crystal & symmetry & method & result & measured \\
\hline
wurtzite zinc monoselenide & - & r²SCAN & refractive indices for light polarised (across c) 2.502; refractive indices for light polarised (along c) 2.525 & ZnSe (F-43m): refractive index 2.4 (infrared), refractive index 2.43 (IR window material) \\
orthorhombic BaSrMgP$_{2}$ & Cmc2$_{1}$, No. 36 & r2SCAN and r2SCAN+rVV10 & refractive indices for light polarised (along a) 2.743; refractive indices for light polarised (along b) 2.661; refractive indices for light polarised (along c) 2.737 & - \\